Computed values

With r2SCAN, we obtain for BaAuAl (P213) a DOS(EF) of 0.22 per eV per atom.
With HSE06, we obtain for Rb2YbNb2O7 (I4/mmm) a computed minimum direct band gap of 0.29 eV.
With r2SCAN+rVV10, we obtain for the R-3m MgAl2Se4(0001)/I41/amd TiO2(101) interface a work of separation W_sep of 0.24 J m-2, a minimum atom–atom distance between film and substrate of 3.03 Å and an interface dipole potential step ΔV of -0.16 eV.
Calculations on C9H8ClNO3 (No. 2) with r2SCAN+rVV10 yield a nearest-neighbour bond length d(C–Cl) of 1.74 Å.
With HSE06, we obtain for At1 O12 Sc6 (No. 148) a largest absolute integrated magnetization in any O atomic sphere of 0.14 μ_B.
Calculations on Ba1 O8 Os1 P2 (No. 12) with r2SCAN yield an average atomic basin volume of barium from Bader analysis of 25.0 Å3, an average atomic basin volume of osmium from Bader analysis of 11.7 Å3, an average atomic basin volume of phosphorus from Bader analysis of 2.9 Å3 and an average atomic basin volume of oxygen from Bader analysis of 15.1 Å3.
With r2SCAN shifted to the HSE06 gap with spin–orbit coupling, we obtain for wittichenite (BiCu3S3) a computed offset of the absorption onset above the band gap of 0.22 eV, a lowest photon energy with direct absorption coefficient α_dir ≥ 10 μm⁻¹ of 1.99 eV, an α at 589 nm (direct transitions only) of 13 per μm and an ideal solar conversion efficiency of a 0.5 micron thick PV cell without phonon-assisted absorption of 26.3 %.
With r2SCAN, we obtain for Al2 Ca3 Ge2 (No. 71) a formation energy of -0.61 eV per atom.
With r2SCAN, we obtain for Zn8Al (I4/mmm) a formation energy of 0.05 eV per atom.
Calculations on C1 Cr3 Ge1 (No. 63) (j: 0.45, double counting: fixed, bands: r2scan, kelvin: 600) with r2SCAN+DMFT at 600 K with J = 0.45 eV and a fixed double counting yield a minimum of the magnetic-ion character at the VBM and at the CBM (DMFT, 0 if gapless or if the gap is set by a wide band) of 0.00 %.
Calculations on AlVO4-type aluminium orthophosphate (No. 2) with r2SCAN yield an electron effective mass at 13° from [110] of 0.49 m_0 and a me* perpendicular to that axis of 0.51 m_0.
With r2SCAN, we obtain for Ge1 Na2 S4 Te1 (No. 82) an EFG tensor eigenvalue Vzz for Ge of -0.137 ×10²¹ V/m², an asymmetry parameter η of the Ge EFG tensor of 0.00, a magnitude of the Ge quadrupole coupling constant of 0.651 MHz, a highest Ge NQR frequency of 0.109 MHz, an EFG tensor eigenvalue Vzz for Te of -131 ×10²¹ V/m² and an asymmetry parameter η of the Te EFG tensor of 0.00.